First-principles data

Task: estimate the HSE06 result for L12 TiAl3 (Pm-3m) (+3% shear strain between [110] and [001]) (remark: without LO-TO splitting).
Answer: top optical phonon 363 cm⁻¹

Task: estimate the r2SCAN+rVV10 result for a film of ScAlO3(001) (Pnma) on InAs(110) (F-43m).
Answer: work of separation 0.75 J/m², shortest distance across 2.15 Å and interface dipole -0.32 eV